DFT results

Compound & Space group & Theory & Result \\
\hline
BaMgAg$_2$Ta$_2$O$_8$ & P-3, No. 147 & DFT (r2SCAN) & volume of the conventional unit cell 205.2 Å³; number of atoms in the cell 14; volume per atom 14.65 Å³ \\
PtSi$_4$P$_4$ & P1, No. 1 & DFT (r2SCAN) & cell volume V 161.3 Å³; number of formula units Z 1; volume per atom 17.92 Å³ \\
LaSc$_3$InN$_5$ & Imm2, No. 44 & DFT (PBEsol) & cell volume V 258.3 Å³; number of formula units Z 2; volume per atom 12.91 Å³ \\
SrCu3As2 & C2/m & r2SCAN+rVV10 & unit-cell volume (24 atoms) 421.9 Å³ \\
BiWO$_4$ & P2$_1$, No. 4 & r2SCAN+U & unit cell volume 331.2 Å³; number of atoms in the cell 24 \\
Sr$_2$ZnTeO$_6$ & C2/m, No. 12 & DFT (r2SCAN) & cell volume 251.4 Å³; number of atoms in the cell 20; volume per atom 12.57 Å³ \\
Nb & Fd-3m, No. 227 & DFT (PBEsol) & unit cell volume (24 atoms) 437.7 Å³ \\
Sn$_2$As$_3$O$_{10}$ & Cm, No. 8 & DFT (r2SCAN) & cell volume 423.7 Å³; number of formula units Z 2 \\
Cu2Mn3O8 & C2/m & r2SCAN+U & unit cell volume 262.1 Å³; number of atoms in the cell 26 \\
Ga2BP3 & Imm2 & rMS-RPBEl & unit cell volume 207.5 Å³; number of atoms in the cell 12 \\
FeOsO4 & C2/m & r2SCAN+U & volume of the unit cell (24 atoms) 255.4 Å³; volume per atom 10.64 Å³ \\
KNaTlI3 & P21/m & r2SCAN+rVV10 & unit cell volume 478.8 Å³; number of atoms in the cell 12; volume per atom 39.90 Å³ \\
CsCl-type CdS & - & DFT (PBE) & cell volume V 39.68 Å³; number of atoms in the cell 2 \\
downeyite (SeO$_2$) & - & BLYP & cell volume V 441.1 Å³; number of formula units Z 8 \\
NbMo2Si6 & C222 & r2SCAN+rVV10 & conventional cell volume (18 atoms) 245.7 Å³; volume per atom 13.65 Å³ \\
Y12Pd5In & Immm & DFT (r2SCAN) & unit-cell volume 953.6 Å³; number of atoms in the cell 36; volume per atom 26.49 Å³ \\
SnGe2Sb & Imma & DFT (r2SCAN) & cell volume 937.9 Å³; number of formula units Z 8 \\
CuNi$_3$O$_4$ & C2/m, No. 12 & r2SCAN+U+rVV10 & conventional cell volume (16 atoms) 147.4 Å³ \\
SrCoTeO$_5$ & C2/c, No. 15 & SevenNet-l3i5 (machine-learned potential) & unit-cell volume 457.7 Å³; number of formula units Z 4 \\
Rh$_4$Co & C2/m, No. 12 & DFT (PBEsol) & unit cell volume 130.0 Å³; number of formula units Z 2 \\
Mg$_2$Pd & Fm-3m, No. 225 & DFT (r2SCAN) & unit cell volume (Z = 4) 245.6 Å³; volume per atom 20.46 Å³ \\
TiRu$_3$Al$_6$ & Amm2, No. 38 & DFT (PBEsol) & cell volume V 280.1 Å³; number of formula units Z 2 \\
Sm$_3$CdN & Pm-3m, No. 221 & hybrid DFT (HSE06) & unit cell volume (5 atoms) 121.2 Å³; volume per atom 24.25 Å³ \\
ScSbS & P4/nmm, No. 129 & DFT (PBEsol) & unit cell volume (6 atoms) 130.1 Å³ \\